r2SCAN run on Au2Zn4Ga [No. 12] finished: energy above hull (E_hull) = 55 meV atom⁻¹, cohesive energy per atom = 2.36 eV/atom, electronic density of states at the Fermi level N(EF) = 0.24 per eV per atom, unrenormalized Sommerfeld coefficient γ0 = 4.06 mJ/(mol K²), crystallographic density Dx = 10.43 g/cm^3, SOC-corrected formation energy = -0.151 eV/atom